Simulation summary

r²SCAN gives BaCu2Si in Cmcm an E_above_hull of 51 meV/atom, an atomization energy per atom of 3.87 eV per atom, a Fermi-level density of states of 0.46 per eV per atom, a band value of the electronic specific heat coefficient of 4.32 mJ/(mol K²) and a crystal density of 5.76 g/cm³. r²SCAN predicts that MnPdPt2 in P4/mmm has an E_above_hull of 30 meV/atom, an atomization energy per atom of 5.11 eV per atom, a Fermi-level density of states of 0.57 per eV per atom, a band value of the electronic specific heat coefficient of 5.40 mJ/(mol K²), a crystal density of 15.41 g/cm³ and a formation energy with SOC of -0.418 eV per atom. r²SCAN gives MAB phase Mn2AlB2 a constant-volume heat capacity at 50 K of 5.5 J/(mol K), a constant-volume heat capacity at 100 K of 30.0 J/(mol K), a constant-volume heat capacity at 200 K of 70.5 J/(mol K), a constant-volume heat capacity at 298 K of 91.5 J/(mol K), a constant-volume heat capacity at 600 K of 114.0 J/(mol K) and a constant-volume heat capacity at 1000 K of 120.5 J/(mol K). r2SCAN+U gives Na3Co(NO2)6 in R-3 a constant-volume heat capacity at 50 K of 81 J/(mol K), a constant-volume heat capacity at 100 K of 194 J/(mol K), a constant-volume heat capacity at 200 K of 308 J/(mol K), a constant-volume heat capacity at 298 K of 365 J/(mol K), a constant-volume heat capacity at 600 K of 460 J/(mol K) and a constant-volume heat capacity at 1000 K of 508 J/(mol K). r2SCAN, harmonic, at constant volume gives CoNi2Si6 in Immm a harmonic phonon specific heat C_ph at 298 K using the r2SCAN functional of 187.2 J/(mol K). PBEsol+DMFT predicts that ZrNbSi2As2 in P4mm has an electronic specific heat coefficient C_el/T of 3.426 mJ/(mol K²). r²SCAN gives ErPtSi in Pnma (remark: 4f levels left out) an E_above_hull of 8 meV/atom, a Fermi-level density of states of 0.39 per eV per atom, a band value of the electronic specific heat coefficient of 2.76 mJ/(mol K²), a crystal density of 11.92 g/cm³ and a formation energy with SOC of -1.293 eV per atom. r²SCAN gives Mg2IrAg2 in I4/mmm an E_above_hull of 4 meV/atom, an atomization energy per atom of 3.51 eV per atom, a Fermi-level density of states of 0.28 per eV per atom, a band value of the electronic specific heat coefficient of 3.25 mJ/(mol K²), a crystal density of 9.22 g/cm³ and a formation energy with SOC of -0.241 eV per atom.